Simulation summary

Compound  Space group  Method  Film's extinction coefficient k at 193 nm  Film's refractive index n at 193 nm
SnHfS3  R-3, no. 148  r²SCAN with the gap of HSE06, with independent particles  1.58  1.93